Simulation summary

sodium gold oxide (Na4AuO) (Cmcm) | optB86b-vdW | sliding energy barrier 2.74 meV/Å² | interlayer sliding barrier (at the harder gap if there are two) 2.74 meV/Å²